- La$_{2}$AgAlSe$_{5}$ (Cmc2$_{1}$, no. 36): r2SCAN+rVV10 electron m* (∥ a) 0.48 m0, m$_{e}$* along c 1.6 m0, effective mass of electrons along the crystallographic b axis 7.0 m0
- MgSbSe2Br (C2/m): r2SCAN+rVV10 effective mass of electrons along the crystallographic b axis 0.16 m0, electron effective mass in a direction tilted 8 degrees from the c axis 0.70 m0, effective mass of conduction electrons along a direction inclined 8° to the reciprocal lattice vector a* 2.2 m0
- barium fluorapatite (Ba$_{5}$(PO$_{4}$)$_{3}$F): DFT-r2SCAN in-plane electron effective mass m*$_{ab}$ 0.56 m0, m$_{e}$* along c 0.50 m0
- Pb$_{3}$TiO$_{5}$ (P2$_{1}$, no. 4): DFT-r2SCAN effective mass of electrons at an angle of 15° to [10$\bar{1}$] 0.88 m0, effective mass of electrons along the crystallographic b axis 1.0 m0, effective mass of electrons at an angle of 17° to [101] 1.7 m0
- GdBi3O4Cl4 (Pmm2): r2SCAN+rVV10 electron m* (∥ a) 0.32 m0, effective mass of electrons along the crystallographic b axis 0.32 m0, m$_{e}$* along c 0.44 m0
- Ca$_{4}$NpN$_{4}$ (C2/m, no. 12): DFT-r2SCAN effective mass of electrons along the crystallographic b axis 1.6 m0, electron m* (∥ a) 3.9 m0
- K$_{3}$HCl$_{2}$ (Immm, no. 71): r2SCAN+rVV10 electron m* (∥ a) 0.88 m0, effective mass of electrons along the crystallographic b axis 1.2 m0, m$_{e}$* along c 2.0 m0
- NaInGeSe$_{4}$ (I$\bar{4}$, no. 82): r2SCAN+rVV10 in-plane electron effective mass m*$_{ab}$ 0.26 m0, m$_{e}$* along c 0.34 m0